r2SCAN+rVV10 shifted to the HSE06 gap predicts that Cs<sub>2</sub>WS<sub>4</sub> (space group Pnma) has a zero-frequency electronic refractive index of 2.16, a high-frequency dielectric constant of 4.65, a real part of the complex refractive index at 589 nm of 2.32, a zero-frequency electronic birefringence Δn(0) of 0.012, a birefringence at a wavelength of 589 nm of 0.022 and an Abbe number of 8.2.

BEEF-vdW gives Pd<sub>5</sub>Ge (space group C2/m) (cell parameters taken from Cu<sub>5</sub>Ge) a DOS near E<sub>F</sub> (about ±0.2 eV) of 0.689 states/eV per atom.

r2SCAN predicts that Ca<sub>3</sub>Pt<sub>4</sub>Si<sub>4</sub> (space group Immm) has a reflectivity at 450 nm of 50 %, a reflectivity at 550 nm of 58 %, a reflectivity at 633 nm of 59 % and a reflectivity at 650 nm of 60 %.

r2SCAN gives Ba<sub>2</sub>Rh<sub>3</sub>IrGe<sub>4</sub> (space group P-4m2) a Fermi-level density of states of 0.22 per eV per atom.

r2SCAN predicts that Ba2Pd3Si5 (space group Ibam) has a zz component of the Ba electric-field-gradient tensor in its principal axis system of -2.89 ×10²¹ V/m², an EFG asymmetry parameter η at the Ba site of 0.61, an unsigned quadrupole coupling constant (QCC) of Ba of 16.5 MHz and a highest Ba NQR frequency of 8.73 MHz.

r2SCAN gives RbNaSnF<sub>6</sub> (space group Pbcn) a mean atoms-in-molecules (AIM) basin volume for Rb of 26.5 Å³, a mean atoms-in-molecules (AIM) basin volume for Na of 8.0 Å³, a mean atoms-in-molecules (AIM) basin volume for Sn of 9.3 Å³ and a mean atoms-in-molecules (AIM) basin volume for F of 16.6 Å³.

r2SCAN+rVV10 predicts that Cu(O<sub>2</sub>)F (space group C222<sub>1</sub>) has a formation energy from the elements of -0.80 eV/atom.

r2SCAN+rVV10 gives Sc(0001) on BaF2(111) (fluorite structure) (remark: this method failed a lab check: a work of adhesion's change between two substrates) an ideal work of separation of 0.88 J/m2, an effective work of adhesion min(W<sub>sep</sub>, 2γ_metal) of 0.88 J/m2 and an equilibrium wetting angle θ<sub>eq</sub> of 114 degrees.

r2SCAN+rVV10 predicts that SrAl<sub>2</sub>As<sub>2</sub> (space group R-3m) (at 300 kelvin) has a κ<sub>L</sub> along a in a single 100 nm grain of 8.7 W m-1 K-1, a lattice thermal conductivity along the b axis within a single 100 nm grain of 8.7 W m-1 K-1 and a lattice thermal conductivity κ<sub>L</sub> of an individual 100 nm crystallite along the c axis of 6.3 W m-1 K-1.

r2SCAN predicts that Cu<sub>3</sub>In<sub>2</sub>(PO<sub>4</sub>)<sub>4</sub> (space group P2<sub>1</sub>/c) has a single-axis rms displacement u<sub>rms</sub> (Cu, 0 K) of 0.043 Å, a single-axis rms displacement u<sub>rms</sub> (In, 0 K) of 0.034 Å, a single-axis rms displacement u<sub>rms</sub> (P, 0 K) of 0.040 Å and a single-axis rms displacement u<sub>rms</sub> (O, 0 K) of 0.057 Å.

r2SCAN gives Ca<sub>5</sub>Cu<sub>2</sub>Ir<sub>2</sub>O<sub>12</sub> (space group P1) a compression modulus of 100 GPa.

r2SCAN predicts that Cm2GeMoO8 (space group I-4) has an unsigned quadrupole coupling constant (QCC) of Mo of 5.81 MHz and a highest Mo NQR frequency of 1.74 MHz.

r2SCAN predicts that SrIr<sub>2</sub>Zn (space group R-3m) has a shortest Ir–Zn bond length of 2.55 Å and a shortest Sr–Ir bond length of 2.88 Å.

r2SCAN+rVV10 predicts that Pd<sub>2</sub>S<sub>3</sub> (space group Pmmn) has a Pd 4d orbital occupancy per atom of 8.9, a VBM-referenced center of mass of the occupied Pd 4d partial DOS of -3.48 eV, a S 3p orbital occupancy per atom of 4.3 and a VBM-referenced center of mass of the occupied S 3p partial DOS of -4.44 eV.

r2SCAN predicts that AgTlGeBr6 (space group P312) (remark: without LO-TO splitting) has a highest Γ-point phonon frequency of 199 cm^-1.

r2SCAN predicts that V<sub>5</sub>Ru<sub>4</sub>Pt (space group P4/mmm) has a compression modulus of 224 GPa.